Calculated properties

With HSE06, we obtain for cubic Rb<sub>2</sub>PbUO<sub>6</sub> (Fm-3m) a theoretical band gap of 2.91 eV.

With optB88-vdW, we obtain for tetragonal Ga<sub>4</sub>P<sub>3</sub>Bi (I-42m) a theoretical band gap of 0.51 eV.

With HSE06, we obtain for a random substitutional alloy of In<sub>0.867</sub>Y<sub>0.133</sub>N (P6<sub>3</sub>mc) a theoretical band gap of 1.17 eV.

With HSE06, we obtain for tetragonal ordered Hg<sub>0.5</sub>Zn<sub>0.5</sub>Te (I-42d) (4.5 GPa) a theoretical band gap of 1.28 eV.

With PBEsol, we obtain for Cr2Co3Sn2 (R3m) a theoretical band gap of 0.00 eV.

With HSE06, we obtain for CaIn2PbBr6 (R3) (-3% uniaxial strain along [0001]) a theoretical band gap of 3.70 eV.

With r2SCAN, we obtain for hexagonal ordered Mg<sub>0.5</sub>Zn<sub>1.5</sub>Cu (P6<sub>3</sub>/mmc) a theoretical band gap of 0.00 eV.

With GW (G0W0 from r2SCAN), we obtain for monoclinic Ba<sub>2</sub>Sb<sub>2</sub>O<sub>2</sub>Se<sub>3</sub> (C2/m) a theoretical band gap of 1.74 eV.

With HSE06, we obtain for orthorhombic Ba<sub>2</sub>AgNpS<sub>5</sub> (Cmc2<sub>1</sub>) a theoretical band gap of 0.87 eV.

Calculations on tetragonal AgNbF<sub>6</sub> (P4<sub>2</sub>/mcm) with HSE06 yield a theoretical band gap of 4.54 eV.

Calculations on monoclinic YScO<sub>4</sub> (Cm) (+2% biaxial strain in (010), no Poisson relaxation) with r2SCANh yield a theoretical band gap of 4.95 eV.

Calculations on the tetragonal TiTaGe(001) surface (I4/mmm) (film 21.2 angstroms in thickness) with r2SCAN+SOC yield a theoretical band gap of 0.00 eV.

With HSE06, we obtain for cubic Cs<sub>4</sub>Pa<sub>3</sub>NpS<sub>12</sub> (Im-3m) a theoretical band gap of 0.84 eV.

With r2SCAN+rVV10, we obtain for monoclinic CF<sub>2</sub>OS (P2<sub>1</sub>/c) (-2.25% biaxial strain in (010), no Poisson relaxation) a theoretical band gap of 3.54 eV.

Calculations on tetragonal Ca<sub>2</sub>CuZn<sub>4</sub>Ge<sub>3</sub> (P-4m2) with HSE06 yield a theoretical band gap of 0.00 eV.

Calculations on the trigonal SrCaCu<sub>2</sub>As<sub>2</sub>(11-20) surface (P-3m1) (film 8.3 angstroms in thickness) with HSE06 yield a theoretical band gap of 1.11 eV.

With HSE06, we obtain for orthorhombic Ga<sub>2</sub>SiO<sub>5</sub> (Pnnm) a theoretical band gap of 5.40 eV.

With vdW-DF3-opt2, we obtain for orthorhombic ordered SnS<sub>1.5</sub>Se<sub>0.5</sub> (Fmm2) (12 GPa) a theoretical band gap of 0.00 eV.

With HSE06, we obtain for monoclinic La<sub>3</sub>B<sub>2</sub>N<sub>5</sub> (P2<sub>1</sub>/c) a theoretical band gap of 2.01 eV.

Calculations on orthorhombic CuPtAsSe<sub>2</sub> (Cmc2<sub>1</sub>) with HSE06 yield a theoretical band gap of 0.00 eV.

Calculations on triclinic LiLa<sub>3</sub>HfTiO<sub>9</sub> (P-1) with r2SCAN yield a theoretical band gap of 3.99 eV.

With HSE06, we obtain for monoclinic LiBe<sub>4</sub>P<sub>3</sub> (Cm) a theoretical band gap of 1.30 eV.

With HSE06, we obtain for tetragonal TbBi<sub>2</sub>O<sub>4</sub>I (P4/mmm) (remark: 4f levels left out) a theoretical band gap of 2.15 eV.

With HSE06, we obtain for trigonal Y<sub>2</sub>TeO<sub>6</sub> (P321) a theoretical band gap of 5.20 eV.

With SCAN+rVV10, we obtain for orthorhombic Pd<sub>3</sub>Cu<sub>5</sub> (Cmmm) a theoretical band gap of 0.00 eV.

Calculations on hexagonal CaNi<sub>3</sub>Si<sub>2</sub> (P6/mmm) with r2SCAN yield a theoretical band gap of 0.00 eV.

With HSE06, we obtain for monoclinic CsRb<sub>2</sub>K<sub>2</sub>P<sub>4</sub> (C2/m) a theoretical band gap of 0.57 eV.

With TASK, we obtain for the (110) surface of SrMg3Cu (P21/m) (8.1 Å film) a theoretical band gap of 0.00 eV.

Calculations on monoclinic AgSbS<sub>16</sub>F<sub>6</sub> (C2/c) (1.5 GPa) with DD-r2SCANH yield a theoretical band gap of 4.18 eV.

Calculations on chalcopyrite zinc tin diarsenide (using the r2SCAN-rVV10 relaxed structure) with QSGW with the vertex yield a theoretical band gap of 0.85 eV. When it is measured, the band gap is 0.7 eV.

Calculations on monoclinic Rb<sub>2</sub>Li<sub>2</sub>PaSe<sub>4</sub> (C2/m) with HSE06 yield a theoretical band gap of 2.27 eV.

Calculations on LaPdSn (P-62m) with r2SCAN yield a theoretical band gap of 0.00 eV.